{"formula": "C5H8N4O", "sg": "P21/c", "xc": "r2SCAN+rVV10 shifted to the HSE06 gap", "onset of direct absorption at 1 per μm [eV]": 5.17, "theoretical onset above band gap [eV]": 0.03, "onset of direct absorption at 10 per μm [eV]": 5.32, "direct absorption at 589 nm [per μm]": 0.00, "efficiency of an ideal solar cell 0.5 μm thick by direct absorption [%]": 0.0}
{"formula": "monoclinic Sr2CdUO6", "sg": "P2_1/c, #14", "case": "mobile electrons", "xc": "HSE06 + spin-orbit coupling", "remark": "The electrons are so heavy that they may hop rather than move in bands, which the calculation assumes", "Seebeck coefficient at 300 K (doping 1e+18 per cm³) [μV/K]": -802, "Seebeck coefficient at 300 K (doping 1e+19 per cm³) [μV/K]": -603, "Seebeck coefficient at 300 K (doping 1e+20 per cm³) [μV/K]": -404, "Seebeck coefficient at 300 K (doping 1e+21 per cm³) [μV/K]": -200}